DFT results

Y$_{6}$PSe$_{2}$S$_{3}$ (C2/m, #12) by r2SCAN meta-GGA -> wavelength (dip in reflectance) 450 nm, reflectance (dip in reflectance) 8 %
BaInGa (P-6m2) by r2SCAN meta-GGA -> wavelength (dip in reflectance) 610 nm, reflectance (dip in reflectance) 28 %
NiAlON (P4/nmm) by r2SCAN meta-GGA -> wavelength (dip in reflectance) 430 nm, reflectance (dip in reflectance) 26 %
Y$_{6}$PtTe$_{3}$S$_{2}$ (C2/m, #12) by r2SCAN+rVV10 -> wavelength (dip in reflectance) 460 nm, reflectance (dip in reflectance) 23 %
hafnium ruthenium aluminum germanide Hf$_{3}$RuAl$_{3}$Ge$_{2}$ (P$\bar{6}$2m, #189) by r2SCAN meta-GGA -> wavelength (dip in reflectance) 490 nm, reflectance (dip in reflectance) 45 %
HfNiPtGa intermetallic (F$\bar{4}$3m, #216) by r2SCAN meta-GGA -> wavelength (dip in reflectance) 670 nm, reflectance (dip in reflectance) 39 %
PuH$_{2}$ (plutonium(II) hydride) (Fm$\bar{3}$m, #225) by r2SCAN meta-GGA -> wavelength (dip in reflectance) 490 nm, reflectance (dip in reflectance) 23 %
Mg$_{4}$AuIn$_{3}$ intermetallic (P4/mmm, #123) by r2SCAN meta-GGA -> wavelength (dip in reflectance) 440 nm, reflectance (dip in reflectance) 75 %
La$_{4}$InTe$_{2}$Se (P2/m, #10) by r2SCAN+rVV10 -> wavelength (dip in reflectance) 420 nm, reflectance (dip in reflectance) 21 %
SrAu$_{2}$Ga intermetallic (R$\bar{3}$m, #166) by r2SCAN meta-GGA -> wavelength (dip in reflectance) 430 nm, reflectance (dip in reflectance) 27 %
FeCo$_{3}$ intermetallic (I4/mmm, #139) by r2SCAN meta-GGA -> wavelength (dip in reflectance) 400 nm, reflectance (dip in reflectance) 51 %
cesium cadmium fluoride CsCd$_{2}$F$_{6}$ (P$\bar{3}$1m, #162) by r2SCAN meta-GGA -> wavelength (dip in reflectance) 600 nm, reflectance (dip in reflectance) 21 %
copper gold indium sulfide Cu$_{2}$AuInS$_{4}$ (I$\bar{4}$2m, #121) by r2SCAN meta-GGA -> wavelength (dip in reflectance) 620 nm, reflectance (dip in reflectance) 2 %
Ca$_{2}$PtAu intermetallic (Amm2, #38) by r2SCAN meta-GGA -> wavelength (dip in reflectance) 420 nm, reflectance (dip in reflectance) 45 %
1T-niobium(IV) sulfide by r2SCAN+rVV10 -> wavelength (dip in reflectance) 410 nm, reflectance (dip in reflectance) 19 %
ZrTiGa intermetallic (P6$_{3}$/mmc, #194) by r2SCAN meta-GGA -> wavelength (dip in reflectance) 410 nm, reflectance (dip in reflectance) 46 %
Sc3NiPd2Ga3 (P-62m) by r2SCAN meta-GGA -> wavelength (dip in reflectance) 400 nm, reflectance (dip in reflectance) 46 %
MnCo$_{3}$ intermetallic (P4/mmm, #123) by r2SCAN meta-GGA -> wavelength (dip in reflectance) 430 nm, reflectance (dip in reflectance) 53 %
Sc6CSb2 (Fm-3m) by r2SCAN meta-GGA -> wavelength (dip in reflectance) 520 nm, reflectance (dip in reflectance) 31 %
Cu3As (Pm-3m) by r2SCAN meta-GGA -> wavelength (dip in reflectance) 550 nm, reflectance (dip in reflectance) 42 %
Ba2Ni2Zn (Immm) by r2SCAN meta-GGA -> wavelength (dip in reflectance) 480 nm, reflectance (dip in reflectance) 48 %
CaHfRh$_{2}$ intermetallic (P4/mmm, #123) by r2SCAN meta-GGA -> wavelength (dip in reflectance) 420 nm, reflectance (dip in reflectance) 32 %